Simulation summary

amorphous 60Al₂O₃-24HfO₂-16SrO (mol%) / r2SCAN+rVV10 (remark: a learned potential made the glass) / density d: 4.39 g/cm3
HfTi3O8 [P-1] / r2SCAN / ρ_calc: 6.09 g/cm3 / ΔE vs. competing phases: 50 meV/atom / cohesive energy per atom: 6.99 eV per atom
NbCo₃NiAg [R3m, #160] / PBEsol / ρ_calc: 9.920 g/cm3 / average nearest-neighbor distance: 2.470 Å / lattice constant a: 4.667 Å / length of lattice vector c: 11.61 Å / avg. distance from Co to its 6 NNs: 2.342 Å / avg. distance from Ni to its 6 NNs: 2.358 Å
amorphous La42Sc29Al16Hf13 oxynitride with 12% N / r2SCAN+rVV10 (remark: a learned potential made the glass) / volumetric mass density: 5.658 g/cm3 / elastic modulus: 104.451 GPa / average cation coordination: 5.762 / mean bond length: 2.260 Å / formation energy: -3.397 eV per atom
Sc₂ReB₃ [Cmcm, #63] / r2SCAN / ρ_calc: 7.41 g/cm3 / ΔE vs. competing phases: 180 meV/atom / cohesive energy per atom: 6.29 eV per atom / DOS at EF: 0.37 per eV per atom
Ca₂CuSnN [P4/mmm, #123] / r2SCAN / ρ_calc: 4.611 g/cm3 / average nearest-neighbor distance: 2.416 Å / lattice constant a: 5.169 Å / length of lattice vector c: 3.726 Å / mean bond length between the Cu site and its 2 nearest neighbours: 1.863 Å
Fe3Ni3In2N2 [R-3m] / r2SCAN / ρ_calc: 8.54 g/cm3 / ΔE vs. competing phases: 87 meV/atom / cohesive energy per atom: 4.32 eV per atom / DOS at EF: 0.22 per eV per atom
ZnAlSbTe [Pmm2, #25] / r2SCAN+rVV10 / ρ_calc: 4.94 g/cm3 / ΔE vs. competing phases: 45 meV/atom / cohesive energy per atom: 3.02 eV per atom
TaSbAs [C2/m, #12] / r2SCAN / ρ_calc: 10.31 g/cm3 / cohesive energy per atom: 4.78 eV per atom / DOS at EF: 0.151 per eV per atom
Ti₃Nb₂Sb [C2/m, #12] / r2SCAN / ρ_calc: 6.99 g/cm3 / ΔE vs. competing phases: 103 meV/atom / cohesive energy per atom: 5.10 eV per atom / DOS at EF: 0.98 per eV per atom
V₆RhAu [Pm3̄, #200] / r2SCAN / ρ_calc: 9.06 g/cm3
Ba2YK5S6 [C2/m] / PBEsol / ρ_calc: 2.663 g/cm3 / average nearest-neighbor distance: 2.904 Å / lattice constant a: 16.84 Å / lattice parameter b: 4.357 Å / length of lattice vector c: 13.82 Å / lattice parameter β (conventional cell): 112.5 °
TlSn₂Sb [Pmmn, #59] / r2SCAN+rVV10 / ρ_calc: 6.49 g/cm3 / ΔE vs. competing phases: 105 meV/atom / cohesive energy per atom: 2.94 eV per atom / DOS at EF: 0.07 per eV per atom
Zn₄In₂O₆(O₂) [P2/m, #10] / r2SCAN / ρ_calc: 6.09 g/cm3 / ΔE vs. competing phases: 158 meV/atom / cohesive energy per atom: 3.83 eV per atom
a-Hf₀.₈₈Al₀.₁₂O₀.₇₇₆N₀.₇₇₆ / r2SCAN+rVV10 (remark: a learned potential made the glass) / density d: 9.49 g/cm3
MgZrWN₄ [P4₁22, #91], spin polarisation off / r2SCAN / ρ_calc: 6.96 g/cm3 / cohesive energy per atom: 6.03 eV per atom
In2GeSe [I-42d] / r2SCAN / ρ_calc: 5.34 g/cm3 / cohesive energy per atom: 3.14 eV per atom
Ni4CuAgPb2 [P21/m], 2 + 2 superlattice / r2SCAN / ρ_calc: 11.71 g/cm3 / average nearest-neighbor distance: 2.572 Å / lattice constant a: 4.392 Å / lattice parameter b: 5.982 Å / length of lattice vector c: 8.878 Å / lattice parameter β (conventional cell): 94.12 °
CaFeRhC₂ [I4̄m2, #119] / r2SCAN / ρ_calc: 5.69 g/cm3
CuSn₂SbTe₄ [R3m, #160] / r2SCAN / ρ_calc: 6.39 g/cm3 / ΔE vs. competing phases: 37 meV/atom / cohesive energy per atom: 2.91 eV per atom
Na₂Ca₃Al₂F₁₄ [I2₁3, #199] / r2SCAN / ρ_calc: 3.04 g/cm3 / ΔE vs. competing phases: 0 meV/atom / cohesive energy per atom: 5.22 eV per atom; vs measured: density 2.974 g/cm³ (verneite, from unit cell and empirical formula of natural sample, X-ray density)
AlSiCN [P3m1, #156] / r2SCAN / ρ_calc: 3.24 g/cm3 / ΔE vs. competing phases: 38 meV/atom / cohesive energy per atom: 6.09 eV per atom
Rb₁₆MnFe₁₅F₄₈ [Fmmm, #69] / HSE06 / ρ_calc: 4.42 g/cm3 / ΔE vs. competing phases: 0 meV/atom
Bi4In4Se8TeS3 [Pm] / rev-vdW-DF2 / ρ_calc: 6.515 g/cm3 / average nearest-neighbor distance: 2.731 Å / lattice constant a: 6.993 Å / lattice parameter b: 4.121 Å / length of lattice vector c: 19.09 Å / lattice parameter β (conventional cell): 94.59 °